Simulation summary

Within r2SCAN+U, UCs2OBr5 in I4mm is found to have an energy above hull (E_hull) of 27 meV/atom and a density ρ of 4.51 g/cc.
Within r2SCAN, NbTaZnO6 in P-31c is found to have an energy above hull (E_hull) of 102 meV/atom, a cohesion energy of 6.28 eV atom⁻¹, a density ρ of 6.95 g/cc and a formation energy E_f calculated with spin–orbit coupling (SOC) of -2.619 eV atom⁻¹.
PuNiF6 in R-3 was studied in r2SCAN+U, where its energy above hull (E_hull) equals 56 meV/atom, its density ρ equals 5.94 g/cc and its formation energy E_f calculated with spin–orbit coupling (SOC) equals -3.277 eV atom⁻¹.
PuU3K4S8 in R-3m was studied in r2SCAN+rVV10, where its energy above hull (E_hull) equals 5 meV/atom, its cohesion energy equals 4.95 eV atom⁻¹, its density ρ equals 5.35 g/cc and its formation energy E_f calculated with spin–orbit coupling (SOC) equals -1.804 eV atom⁻¹.
Ba3LaIrO6 in R-3c was studied in r2SCAN, where its energy above hull (E_hull) equals 0.0 meV/atom, its cohesion energy equals 5.74 eV atom⁻¹, its density ρ equals 7.52 g/cc and its formation energy E_f calculated with spin–orbit coupling (SOC) equals -2.638 eV atom⁻¹.
Within r2SCAN+rVV10, C28H26N4S4 in P-1 is found to have an energy above hull (E_hull) of 233 meV/atom, a cohesion energy of 4.92 eV atom⁻¹ and a density ρ of 1.46 g/cc.
Ra2Ni(OH)6 in P21/c was studied in r2SCAN+U, where its energy above hull (E_hull) equals 0.0 meV/atom, its density ρ equals 6.24 g/cc and its formation energy E_f calculated with spin–orbit coupling (SOC) equals -1.682 eV atom⁻¹.
LaCeSe2F2 in P4mm was studied in r2SCAN, where its energy above hull (E_hull) equals 4 meV/atom, its cohesion energy equals 5.74 eV atom⁻¹ and its density ρ equals 6.46 g/cc.
Within r2SCAN+U, Cu4Tl3NaTe2O12 in C2/m is found to have an energy above hull (E_hull) of 0.0 meV/atom, a density ρ of 7.21 g/cc and a formation energy E_f calculated with spin–orbit coupling (SOC) of -1.057 eV atom⁻¹.
NpHO in R-3m was studied in r2SCAN, where its energy above hull (E_hull) equals 0.0 meV/atom, its cohesion energy equals 5.39 eV atom⁻¹, its density ρ equals 10.04 g/cc and its formation energy E_f calculated with spin–orbit coupling (SOC) equals -2.162 eV atom⁻¹.
Within r2SCAN, Be2GeCl6 in C2/c is found to have an energy above hull (E_hull) of 58 meV/atom, a cohesion energy of 3.49 eV atom⁻¹ and a density ρ of 2.47 g/cc.
Within r2SCAN+rVV10, SrNa4Ge2Se6 in C2 is found to have an energy above hull (E_hull) of 0.0 meV/atom, a cohesion energy of 3.56 eV atom⁻¹ and a density ρ of 3.99 g/cc.
TmEr3Na4Se8 in R-3m was studied in r2SCAN+rVV10, where its energy above hull (E_hull) equals 0.0 meV/atom and its density ρ equals 5.91 g/cc.
Ti2Pr6O6S7 in P2_1/m was studied in r2SCAN (remark: 4f levels left out), where its energy above hull (E_hull) equals 2 meV/atom and its density ρ equals 5.34 g/cc.
Within r2SCAN+rVV10, La2Cl5 in P21/m is found to have an energy above hull (E_hull) of 9 meV/atom, a cohesion energy of 4.88 eV atom⁻¹ and a density ρ of 3.90 g/cc.
HfK2SeS2 in Cmcm was studied in r2SCAN+rVV10, where its energy above hull (E_hull) equals 1 meV/atom, its cohesion energy equals 4.58 eV atom⁻¹, its density ρ equals 3.85 g/cc and its formation energy E_f calculated with spin–orbit coupling (SOC) equals -1.678 eV atom⁻¹.
NbCe2KO6 in C2/m was studied in r2SCAN+U, where its energy above hull (E_hull) equals 0.0 meV/atom and its density ρ equals 5.47 g/cc.
InAgI2 in C2/m was studied in r2SCAN+rVV10, where its energy above hull (E_hull) equals 84 meV/atom, its cohesion energy equals 2.54 eV atom⁻¹, its density ρ equals 5.37 g/cc and its formation energy E_f calculated with spin–orbit coupling (SOC) equals -0.341 eV atom⁻¹.
Within r2SCAN+U, CrPdF6 in R-3 is found to have an energy above hull (E_hull) of 42 meV/atom and a density ρ of 4.73 g/cc.
Na3SiO3(OH)·H2O in P2_1/c was studied in r2SCAN, where its energy above hull (E_hull) equals 1 meV/atom, its cohesion energy equals 4.34 eV atom⁻¹ and its density ρ equals 2.40 g/cc.
Within r2SCAN+rVV10, Tl5At2Cl3 in C2/m is found to have an energy above hull (E_hull) of 39 meV/atom, a density ρ of 6.96 g/cc and a formation energy E_f calculated with spin–orbit coupling (SOC) of -0.816 eV atom⁻¹.
PdAg2P2O7 in C2/c was studied in r2SCAN, where its energy above hull (E_hull) equals 0.0 meV/atom, its cohesion energy equals 4.59 eV atom⁻¹ and its density ρ equals 4.95 g/cc.
CaTlLiO3 in P2_1/m was studied in r2SCAN, where its energy above hull (E_hull) equals 79 meV/atom, its cohesion energy equals 4.22 eV atom⁻¹, its density ρ equals 6.48 g/cc and its formation energy E_f calculated with spin–orbit coupling (SOC) equals -1.832 eV atom⁻¹.
FeP3O11 in C2/c was studied in r2SCAN+U, where its energy above hull (E_hull) equals 129 meV/atom and its density ρ equals 2.69 g/cc.